{"compound": "CaZnOS", "space_group": "P3m1", "method": "DFT-r2SCAN", "net magnetization [μB per atom]": 0.00}
{"compound": "Pb2Fr2O3", "space_group": "I213", "method": "r2SCAN+rVV10", "net magnetization [μB per atom]": 0.00}
{"compound": "Al(TeO3)F", "space_group": "P3", "method": "DFT-r2SCAN", "net magnetization [μB per atom]": 0.00}
{"compound": "CaTc2Si2", "space_group": "I4/mmm", "method": "DFT-r2SCAN", "net magnetization [μB per atom]": 0.00}
{"compound": "lanthanum chromate(V)", "space_group": "I41/amd", "method": "r2SCAN+U", "net magnetization [μB per atom]": 0.00}
{"compound": "AgPd2H2", "space_group": "P3m1", "method": "DFT-r2SCAN", "net magnetization [μB per atom]": 0.00}
{"compound": "LiAlP2S6", "space_group": "Fdd2", "method": "DFT-r2SCAN", "net magnetization [μB per atom]": 0.00}
{"compound": "AgHg2TaF6", "space_group": "P-31m", "method": "r2SCAN+rVV10", "net magnetization [μB per atom]": 0.00}
{"compound": "Mn2AsCl", "space_group": "P4mm", "method": "r2SCAN+U+rVV10", "net magnetization [μB per atom]": 0.00}
{"compound": "Sr2RbCsF6", "space_group": "Fm-3m", "method": "DFT-r2SCAN", "net magnetization [μB per atom]": 0.00}
{"compound": "IrMnNi2O6", "space_group": "R3", "method": "DFT-r2SCAN", "net magnetization [μB per atom]": 0.00}
{"compound": "half-Heusler lithium zinc arsenide", "method": "HSEsol", "net magnetization [μB per atom]": 0.00}